Calculated properties

Crystal; Space group; Method; Result
GaInNAs; P3m1, #156; PET-OMat-S (machine-learned potential); "volume of the unit cell 78.05 Å³; number of atoms in the cell 4"
Hf3ZrC2Te2; P3m1; r2SCAN; "volume of the unit cell 141.8 Å³; number of formula units Z 1; volume per atom 17.72 Å³"
FeSrSbO5; Pbam, #55; r2SCAN; "volume of the unit cell (32 atoms) 422.4 Å³; volume per atom 13.20 Å³"
AlGaAsSb; Pmm2, #25; MACE-MPA-0 (machine-learned potential); "volume of the unit cell (4 atoms) 106.2 Å³; volume per atom 26.54 Å³"